DFT results

crystal  space group  functional  result
YFeRuB2  I-4m2  DFT (r2SCAN)  ρ × λ (worst axis) 17.0 ×10⁻¹⁶ Ω m²; transport spin polarisation 21 %
Ir1 Os1 P2 Rb1  No. 119  DFT (r2SCAN)  ρ × λ (worst axis) 268 ×10⁻¹⁶ Ω m²
YCuZn3  Cmcm  DFT (r2SCAN)  ρ × λ (worst axis) 12.2 ×10⁻¹⁶ Ω m²
Co3 Ge1 Ti2  No. 194  DFT (r2SCAN)  ρ × λ (worst axis) 16.8 ×10⁻¹⁶ Ω m²; transport spin polarisation 0.0 %
ordered Rb0.5Na0.5In2  No. 191  DFT (r2SCAN)  ρ × λ (worst axis) 47.2 ×10⁻¹⁶ Ω m²
Hf1 Pt1 Rh2  No. 123  DFT (r2SCAN)  ρ × λ (worst axis) 9.92 ×10⁻¹⁶ Ω m²
Mg2Ni3IrSi4  P-4m2  DFT (r2SCAN)  ρ × λ (worst axis) 30.4 ×10⁻¹⁶ Ω m²
CaRu2Ga2B  P4/mmm  DFT (r2SCAN)  ρ × λ (worst axis) 18.0 ×10⁻¹⁶ Ω m²
Ag4 Ba1 Li8  No. 139  DFT (r2SCAN)  ρ × λ (worst axis) 20.9 ×10⁻¹⁶ Ω m²
Au1 Hf1 Li1  No. 129  DFT (r2SCAN)  ρ × λ (worst axis) 14.6 ×10⁻¹⁶ Ω m²
Br3 La6 Pd1 Ru2  No. 12  r²SCAN+rVV10  ρ × λ (worst axis) 294 ×10⁻¹⁶ Ω m²
Pd13Al5  C2/m  DFT (r2SCAN)  ρ × λ (worst axis) 25.3 ×10⁻¹⁶ Ω m²
orthorhombic palladium diselenide  -  r²SCAN+rVV10  ρ × λ (worst axis) 852 ×10⁻¹⁶ Ω m²
Au2 In2 Rb1  No. 12  DFT (r2SCAN)  ρ × λ (worst axis) 28.4 ×10⁻¹⁶ Ω m²
Ni1 Si1 Zn1  No. 62  DFT (r2SCAN)  ρ × λ (worst axis) 21.4 ×10⁻¹⁶ Ω m²
Ca8 Pd2 Rh1  No. 8  DFT (r2SCAN)  ρ × λ (worst axis) 39.9 ×10⁻¹⁶ Ω m²
Ge7 Sr5  No. 189  DFT (r2SCAN)  ρ × λ (worst axis) 134 ×10⁻¹⁶ Ω m²
Ir1 Nb2 Ni1  No. 123  DFT (r2SCAN)  ρ × λ (worst axis) 7.10 ×10⁻¹⁶ Ω m²
ScPd6Zn  P4/mmm  DFT (r2SCAN)  ρ × λ (worst axis) 12.3 ×10⁻¹⁶ Ω m²
Rh2 Ti3 Zn1  No. 164  DFT (r2SCAN)  ρ × λ (worst axis) 11.9 ×10⁻¹⁶ Ω m²
Pt1 Sm1 Sn1  No. 62  DFT (r2SCAN)  ρ × λ (worst axis) 30.0 ×10⁻¹⁶ Ω m²
Cu1 Gd2 Ir2  No. 71  DFT (r2SCAN)  ρ × λ (worst axis) 17.7 ×10⁻¹⁶ Ω m²; transport spin polarisation -1 %
Co2 Sc1 Sn1  No. 194  DFT (r2SCAN)  ρ × λ (worst axis) 37.5 ×10⁻¹⁶ Ω m²
Au1 In8 Y2  No. 123  DFT (r2SCAN)  ρ × λ (worst axis) 25.4 ×10⁻¹⁶ Ω m²